With SevenNet-0 (machine-learned potential), we obtain for tetragonal YZnTlC₂ in P-4m2, no. 115 a unit cell volume of 88.51 Å³ and a number of atoms in the cell of 5.
Calculations on Cu2CdSiTe4 in C2 with DFT-HSE06 yield a unit cell volume of 454.4 Å³, a number of formula units Z of 2 and a volume per atom of 28.40 Å³.
Calculations on triclinic Ca₂Hf₃O₈ in P-1, no. 2 with DFT-HSE06 yield a unit cell volume (26 atoms) of 342.4 Å³ and a volume per atom of 13.17 Å³.
Calculations on LiAlSiO4 in I-4 with vdW-DF-cx yield a unit cell volume (Z = 2) of 163.3 Å³.
With DFT-HSE06, we obtain for Heusler Co₂FeGa a unit cell volume (16 atoms) of 191.5 Å³ and a volume per atom of 11.97 Å³.
With r2SCAN+rVV10, we obtain for hexagonal Ra₂SrCl₆ in P-6, no. 174 a unit cell volume (9 atoms) of 262.7 Å³.
With r2SCAN+rVV10, we obtain for beta-titanium tribromide a unit cell volume (8 atoms) of 225.9 Å³.
Calculations on B2 cesium iodide with DFT-PBE yield a unit cell volume of 101.9 Å³ and a number of formula units Z of 1.
Calculations on monoclinic AgCuS₄ in P2/m, no. 10 with r2SCAN+rVV10 yield a unit cell volume (6 atoms) of 107.2 Å³.
Calculations on orthorhombic dicalcium silicate (Ca₂SiO₄) in Pbam, no. 55 with DFT-HSE06 yield a unit cell volume of 154.4 Å³, a number of atoms in the cell of 14 and a volume per atom of 11.03 Å³.
Calculations on trigonal InBNSb in P3m1, no. 156 with DFT-PBEsol yield a unit cell volume of 68.61 Å³ and a number of atoms in the cell of 4.
Calculations on monoclinic LaYTa₂S₈ in Cm, no. 8 with r2SCAN+rVV10 yield a unit cell volume (24 atoms) of 555.9 Å³ and a volume per atom of 23.16 Å³.